DFT results

According to hybrid DFT (HSE06), Al₂Ir₃Ta (P4/mmm) (remark: doubtful: it includes the strain energy of another functional's geometry) has a formation enthalpy of -1.07 eV per atom.

At the r²SCAN + spin-orbit coupling level, electrons in CsSH (I4/m) shows a max. power factor/τ (T = 300 K) of 4.8 ×10¹⁰ W/(m K² s), a max. power factor/τ (T = 600 K) of 18 ×10¹⁰ W/(m K² s) and a max. power factor/τ (T = 900 K) of 36 ×10¹⁰ W/(m K² s).

At the r²SCAN+rVV10 level, CeAg₂Rb₃Br₉ (C2/m) shows a saturation magnetization of 0.022 T and a spin polarization of the density of states at the Fermi level of 28 %.

At the HSE06 + spin-orbit coupling level, n-type carriers in Sb₂AsSe₂ (C2/m) shows a (S²σ/τ)_max at room temperature subject to abs(S) ≥ 100 μV/K of 5.2 ×10¹⁰ W/(m K² s) and a (S²σ/τ)_max at T = 600 K subject to abs(S) ≥ 100 μV/K of 19 ×10¹⁰ W/(m K² s).

According to r²SCAN+rVV10 shifted to the HSE06 gap, NiAu2(NH3)2(CN)4 (C2/c) has a RI at 589 nm (along b) of 1.89, a refractive index at 589 nm nearly normal to the bc plane of 2.07 and a n(589 nm) at 6° from c of 2.80.

According to DFT (r2SCAN), Ir₃Si₄ (Pnma) has a highest phonon frequency ω_max of 500 cm⁻¹, a mean vibrational frequency of 257 cm⁻¹, a Debye temp. (from avg. phonon frequency) of 493 K, a largest gap in the phonon spectrum of 47 cm⁻¹, an energy of zero-point lattice vibrations of 47.8 meV atom⁻¹ and a heat capacity per unit mass at constant volume and 298 K of 0.219 kJ/(kg K).

According to r²SCAN+rVV10, IrNiBa₂Si₂ (P4̄m2) has a resistivity–mean free path product along the worst axis of 59.1 ×10⁻¹⁶ Ω m².

At the hybrid DFT (HSE06) level, the C₁₁H₁₈CdO₁₀(101) surface (P1̄) (top layer H (out of H₃O), then H₂O (out of H₃O) and O, from the bulk band edges) shows a surface EA of 1.07 eV.